| compound | space group | case | functional | remark | result |
|---|---|---|---|---|---|
| CaLaCuSi3 | Fmmm, #69 | - | r2SCAN meta-GGA | - | ħω_p (intraband, unscreened) 2.79 eV; minimum unscreened plasma energy over polarizations 2.12 eV; lowest plasmon energy 14.01 eV; opaque-surface solar absorptance α_sol 55 %; luminous transmittance of a 10 nm thick film 28 %; hyperbolic bandwidth 0.00 eV |
| BaTaNbO6 | Cm, #8 | - | AM05 | - | volume per atom 15.6 A^3/atom |
| Rh2Sn3Pb | Fmm2 | - | DFT (PBEsol) | - | volume per atom 19.9 A^3/atom |
| ZrTiMn4 | C2/m | - | r2SCAN meta-GGA | - | net spin moment 0.00 μB per atom |
| Sr2MnHfO6 | I4/m, #87 | - | r2SCAN meta-GGA | - | largest local moment 2.47 μB; magnetic polarization J 0.00 T; energy of the lowest non-ferromagnetic order relative to the ferromagnetic state -18 meV per magnetic atom |
| Cs3Fe2Cl9 | P-3m1 | - | r2SCAN+U+rVV10 | - | average spin moment m_s per Fe site including the moments it induces 5 μB |
| BeZnS2 | P-4m2 | P substituting for S, 1 in 16 | HSE06 hybrid DFT | - | theoretical largest spacing between adjacent energy levels near the Fermi level 2.307 eV; theoretical highest occupied to lowest unoccupied eigenvalue gap 1.050 eV; cell spin magnetic moment 1 μB; largest single-site spin moment (m_max) 0.311 μB |
| TlSr2CaCu2O7 | P4/mmm | - | r2SCAN meta-GGA | - | Cu quadrupolar coupling magnitude 49.6 MHz; position of the highest-frequency peak in the copper NQR spectrum 24.8 MHz |
| Li2MgPt2O6 | C2/m, #12 | - | r2SCAN meta-GGA | - | density-of-states mass of conduction electrons 4.9 m₀; N_c at 300 K 2.7e+20 cm⁻³; ΔE to next CB 0.28 eV; hole mass 2.1 m₀; m_h* (DOS) 2.5 m₀; VB effective density of states at 300 K 9.7e+19 cm⁻³ |
| CoScTe | F-43m, #216 | - | r2SCAN meta-GGA | - | pressure coefficient of the band gap dE_g/dP 10.3 meV/GPa; theoretical band gap volume deformation potential -1.25 eV; theoretical direct-gap volume deformation potential a_V -2.69 eV; bulk modulus 121 GPa |
| Ca2RhGa | P21/m, #11 | - | r2SCAN meta-GGA | - | formation enthalpy -0.55 eV per atom |
| Sc2MgN | R-3m, #166 | (10-17) slab | r2SCAN meta-GGA | - | E_vac − E_F 3.12 eV |
| Er(OH)Se | P21/m, #11 | - | r2SCAN+rVV10 | - | formation enthalpy -2.16 eV per atom |
| ZnIn2SnSb4 | Amm2, #38 | - | BLYP | doubtful: it includes the strain energy of another functional's geometry | E − E(I-42m ordering) 8.548 meV per atom |
| ScZn2Ge | P4/mmm, #123 | - | r2SCAN meta-GGA | - | Ge 4p PDOS per atom integrated over occupied states 3.5; Ge 4p-band center vs. E_F (occupied states) -3.32 eV |
| CrSnO4 | P21/c, #14 | T = 600 K | r2SCAN+U | - | median free path ℓ of the phonons that carry heat 23 nm; thermal-conductivity-weighted median phonon group velocity 3.8 km/s; median heat-carrier lifetime 5.3 ps |
| α-VTeO4 | - | - | r2SCAN+U+rVV10 | - | max. phonon frequency 1014 cm^-1; highest Γ-point LO phonon wavenumber 990 cm^-1; average phonon frequency 387 cm^-1; first-moment Debye temperature 743 K; largest phonon DOS gap 80 cm^-1; zero-point vibrational energy (ZPVE) 72.0 meV per atom |
| lithiophorite (LiMn3Al2O6(OH)6) | - | - | r2SCAN+U+rVV10 | - | E above hull 0.0 meV per atom; density 3.39 g/cc |
| CeIrH6 | R-3m, #166 | - | r2SCAN meta-GGA | - | in-plane (ab) hole effective mass 16 m₀; hole mass parallel to the c-axis 8.2 m₀ |
| HfZr4Ag | P4/mmm | - | DFT (PBEsol) | - | volume per atom 21.1 A^3/atom |
| vanadium dioxide (VO2) | Cmcm, #63 | ε_biax = +2.25% in the (001) plane, all other strains zero | r2SCAN meta-GGA | - | DOS spin polarization near E_F 99.94 %; largest single-site spin moment (m_max) 1.756 μB |
| Ba2RhCuN | P4/mmm, #123 | - | r2SCAN+rVV10 | - | shortest Rh–N bond length 1.89 angstrom; shortest Ba–N bond length 2.83 angstrom; shortest Ba–Cu bond length 3.40 angstrom |
| Ir2InPb | P4/mmm, #123 | constrained to the Ir2InGa lattice | HSE06 hybrid DFT | - | theoretical band gap E_g 0.00 eV |
| Na2HgSiSe4 | I-42m, #121 | - | TASK | - | average electron effective mass 0.74 m₀ |
| BaYP2O8 | P-3m1, #164 | - | DFT-LDA | - | D(E) averaged from about 0.4 eV below to about 0.4 eV above E_F 0.755 states/eV per atom |
| SrPtIrO6 | P312 | at 300 K | r2SCAN meta-GGA | - | lattice thermal conductivity along the a axis within a single 100 nm grain 7.3 W/m-K; grain-interior phonon thermal conductivity parallel to b at 100 nm grain size 7.3 W/m-K; grain-interior phonon thermal conductivity parallel to c at 100 nm grain size 2.4 W/m-K |
| NH4Co(HCO2)Cl2 | C2/c | - | HSE06 hybrid DFT | - | magnitude of the largest Co magnetic moment within atomic spheres 2.60 μB |
| C13H18N2O4 | Cc, #9 | - | r2SCAN+rVV10 | - | E above hull 116 meV per atom; energy of cohesion 4.76 eV per atom; density 1.36 g/cc |
| KLiO | Cmce, #64 | - | r2SCAN meta-GGA | - | E above hull 8 meV per atom; energy of cohesion 3.32 eV per atom; density 2.36 g/cc |
| stannite copper cadmium tin selenide | - | - | DFT (PBE) | - | formation enthalpy -0.37 eV per atom |
| C10H16Ag2Br4N4 | P21/c | - | r2SCAN+rVV10 | - | Ag 4d PDOS per atom integrated over occupied states 9.9; centre of gravity of the occupied Ag 4d states with respect to the top of the valence band -2.27 eV; C 2p PDOS per atom integrated over occupied states 2.8; centre of gravity of the occupied C 2p states with respect to the top of the valence band -6.45 eV; N 2p PDOS per atom integrated over occupied states 2.9; centre of gravity of the occupied N 2p states with respect to the top of the valence band -6.99 eV |
| infinite-layer SrFeO2 | - | - | r2SCAN+U | - | theoretical band gap E_g 1.12 eV |